First-principles data

Mg2MnRuAl2 in Cmmm
functional: DFT-PBEsol
volume of the unit cell: 219.0 Å³
number of formula units Z: 2
volume per atom: 18.25 Å³

BaTiS3 in P4mm
functional: DFT-PBEsol
volume of the unit cell: 108.0 Å³
number of formula units Z: 1
volume per atom: 21.60 Å³

P1 S2 Se3 Y6 in C2/m
functional: DFT-r2SCAN
volume of the unit cell (24 atoms): 548.9 Å³

BiSc3S6 in P21/m
functional: r²SCAN+rVV10
volume of the unit cell: 415.0 Å³
number of formula units Z: 2

Nb4GaGeC2 in P-6m2
functional: PET-OMat-S (machine-learned potential)
volume of the unit cell: 117.4 Å³
number of atoms in the cell: 8

Ge1 Ni1 in P213
functional: r²SCAN+SOC
volume of the unit cell (8 atoms): 102.0 Å³

MoSi2-type HfPd2
functional: DFT-HSE06
volume of the unit cell: 101.4 Å³
number of formula units Z: 2

wurtzite GaAs in P63mc
functional: PET-OMAD-S (machine-learned potential)
volume of the unit cell: 90.87 Å³
number of atoms in the cell: 4

Mo1 Nb3 S8 in Pmm2
functional: rev-vdW-DF2
volume of the unit cell: 227.9 Å³
number of formula units Z: 1

MnBO3 in R-3c
functional: DFT-PBE
volume of the unit cell (hexagonal axes, 30 atoms): 276.1 Å³
volume per atom: 9.204 Å³

Al12 Mo1 Nb2 in Cm
functional: DFT-PBEsol
volume of the unit cell: 494.1 Å³
number of formula units Z: 2

Mn4FePtCo4 in P4mm
functional: DFT-PBEsol
volume of the unit cell (Z = 1): 115.2 Å³

Al1 B1 N2 in Pmc21
functional: DFT-PBEsol
volume of the unit cell (Z = 2): 64.36 Å³

As3 Be2 P1 Pb1 Sn1 in P1
functional: MACE-MPA-0 (machine-learned potential)
volume of the unit cell (Z = 1): 179.5 Å³

Al2GaB3N6 in P31m
functional: PET-OMat-S (machine-learned potential)
volume of the unit cell (12 atoms): 102.0 Å³

Rh5 Ta2 V1 in Pbam
functional: DFT-r2SCAN
volume of the unit cell (16 atoms): 233.8 Å³

Au4 V1 in I4/m
functional: DFT-PBEsol
volume of the unit cell: 162.8 Å³
number of formula units Z: 2

hcp Zn in P63/mmc
functional: DFT-PBE
volume of the unit cell: 30.25 Å³
number of atoms in the cell: 2

Al
functional: DFT-r2SCAN
volume of the unit cell (4 atoms): 63.57 Å³

Co3 Mo4 Rh8 Ru1 in Cm
functional: DFT-r2SCAN
volume of the unit cell (Z = 2): 433.1 Å³

Al2 Mg1 Pd2 in P4/mbm
functional: DFT-r2SCAN
volume of the unit cell: 155.8 Å³
number of atoms in the cell: 10
volume per atom: 15.58 Å³

B7 Hf1 Hg1 Sc3 in P-31m
functional: DFT-r2SCAN
volume of the unit cell (Z = 6): 823.0 Å³

Rb2AgNbS4 in Fddd
functional: r²SCAN+rVV10
volume of the unit cell: 1854 Å³
number of formula units Z: 8

Bi2 S3 Sb2 Se3 in Cm
functional: PET-OMat-S+D3(BJ) (machine-learned potential)
volume of the unit cell: 522.3 Å³
number of formula units Z: 2

Sc1 Si1 Te3 in R-3
functional: HSE06+D3
volume of the unit cell (hexagonal axes, Z = 6): 846.9 Å³
volume per atom: 28.23 Å³

K4Au6S5 in P-62c
functional: r²SCAN+rVV10
volume of the unit cell: 774.6 Å³
number of formula units Z: 2

α-CdP2
functional: DFT-r2SCAN
volume of the unit cell (Z = 4): 280.7 Å³

Au1 In1 Ti1 in F-43m
functional: DFT-PBEsol
volume of the unit cell (Z = 4): 243.4 Å³

Cl1 Y1 in Pm-3m
functional: r²SCAN+rVV10
volume of the unit cell: 40.66 Å³
number of formula units Z: 1

tetragonal SrRuO3 in I4/mcm
functional: PET-OMat-S (machine-learned potential)
volume of the unit cell (Z = 4): 248.3 Å³
volume per atom: 12.42 Å³

Ga1 Y1 Zn2 in Cmcm
functional: DFT-r2SCAN
volume of the unit cell (Z = 4): 302.1 Å³
volume per atom: 18.88 Å³

Mg1 O2 Sn1 in P4/nmm
functional: r²SCAN+D3(BJ)-ATM
volume of the unit cell (8 atoms): 116.1 Å³